Simulation summary

Im-3m Na(110) on F-43m BAs(110) by r2SCAN+rVV10 (remark: this method failed a lab check: work of separation) -> work of interfacial separation 0.967 J/m2
Mo5TeO16 (Pma2), (101) surface by r2SCAN (remark: may be polar) -> surface energy γ 0.45 J/m2
Ca₂Ti₃O₈ (C2/m), p-type conduction by HSE06 + spin-orbit coupling -> Seebeck coefficient at 900 K and a carrier concentration of 1e+18 cm⁻³ 833 μV/K, Seebeck coefficient at 900 K and a carrier concentration of 1e+19 cm⁻³ 635 μV/K, Seebeck coefficient at 900 K and a carrier concentration of 1e+20 cm⁻³ 436 μV/K, Seebeck coefficient at 900 K and a carrier concentration of 1e+21 cm⁻³ 240 μV/K
Mn₃SnO₈ (P6₃mc) by r2SCAN+U -> rms atomic displacement of manganese per Cartesian direction at 298 K 0.057 Å, rms atomic displacement of tin per Cartesian direction at 298 K 0.059 Å, rms atomic displacement of oxygen per Cartesian direction at 298 K 0.069 Å
CsMgF₃ (Pm3̄m) by r2SCAN -> splitting of the top two valence bands 0.00 eV
Sc₂Ti₃N₄ (P3̄m1), under biaxial strain of -1% in the (0001) plane by PBEsol -> electronic density of states near the Fermi level (within about 0.2 eV) 0.461 states/eV per atom, strain energy per atom 3.554 meV/atom, average in-plane stress (tensile positive) -5.005 GPa
Fe₃Al₂Si₃ (P1̄) by r2SCAN (remark: without LO-TO splitting) -> highest optical phonon frequency at Γ 601 1/cm
diamond-cubic Ge (Fd3̄m), substitutional N atom adjacent to a substitutional As atom by HSE06 (remark: shallow levels aren't counted) -> sole stable charge state q 0 e
YFe₃Ir₂ (P6/mmm) by r2SCAN -> ΔEf -0.28 eV atom⁻¹
Ca3PdGa3Si2 (P-62m) by r2SCAN -> (ρλ)_max (worst transport axis) 31.5 ×10⁻¹⁶ Ω m²
La₂MgPtO₆ (R3̄), conduction electrons by HSE06 + spin-orbit coupling -> peak thermoelectric power factor per relaxation time at 300 K 14 ×10¹⁰ W/(m K² s), peak thermoelectric power factor per relaxation time at 600 K 30 ×10¹⁰ W/(m K² s), peak thermoelectric power factor per relaxation time at 900 K 37 ×10¹⁰ W/(m K² s)
Ru₂ZnAl₃ (P4/mmm) by r2SCAN -> position of the reflectivity dip 730 nm, reflectance R(λ_dip) 47 %